First-principles data

1. Ga₃PtCa [Cmcm, No. 63]: DFT-r2SCAN ρ × λ (worst axis) 24.4 ×10⁻¹⁶ Ω m²
2. TiNbNiAu [P4mm]: DFT-r2SCAN ρ × λ (worst axis) 19.6 ×10⁻¹⁶ Ω m²
3. GaCu₁₂Ge₃ [P4/mmm, No. 123]: DFT-r2SCAN ρ × λ (worst axis) 11.3 ×10⁻¹⁶ Ω m²
4. GaCa₂Ba [Cmcm, No. 63]: DFT-r2SCAN ρ × λ (worst axis) 243 ×10⁻¹⁶ Ω m², charge-current spin polarization P_j -23 %